Simulation summary

When Ni2CuIn2 (P-3m1) (-1.5% biaxial strain in the (0001) plane) is calculated with optB88-vdW, the average DOS within approximately ±0.2 eV of the Fermi level is 0.568 states/eV per atom. We ran r²SCAN on barium zinc fluoride (Cmc21) and found that its net spin moment is 0.00 Bohr magnetons per atom. When ordered Cd0.5Hg0.25Zn0.25Se (Cm) is calculated with PET-OMat-S (machine-learned potential), the K0 is 46 GPa. When Y5Al2Sb2 (Cmce) is calculated with r2SCAN+rVV10, the 44 component of the elastic stiffness tensor in Voigt notation is 34.0 GPa, the 55 component of the elastic stiffness tensor in Voigt notation is 44.6 GPa and the 66 component of the elastic stiffness tensor in Voigt notation is 15.9 GPa. We ran r2SCAN+U on BaLa2Co3O9 (P-1) and found that its mean atoms-in-molecules (AIM) basin volume for Ba is 19.9 Å³, its mean atoms-in-molecules (AIM) basin volume for La is 17.4 Å³, its mean atoms-in-molecules (AIM) basin volume for Co is 7.3 Å³ and its mean atoms-in-molecules (AIM) basin volume for O is 11.5 Å³. When Ta2MnFeIr2Al2 (P-4m2) is calculated with LDA, the average DOS within approximately ±0.2 eV of the Fermi level is 0.267 states/eV per atom, the spin polarisation near the Fermi level is 60.21 %, the VRH shear modulus G is 109.2 GPa, the E_VRH is 287.6 GPa, the elastic constant C11 is 416.5 GPa and the elastic constant C12 is 166.3 GPa. We ran HSE06 on ZnInGaTe2S2 (C2) and found that its calculated direct band gap is 1.81 eV, its calculated E_gap with SO coupling is 1.70 eV and its calculated minimum direct band gap with spin-orbit coupling is 1.70 eV. When C interstitial migration in zinc-blende ZnTe (charge state -2) is calculated with HSE06 (remark: this method missed its lab check), the 3D migration barrier is 1.06 eV.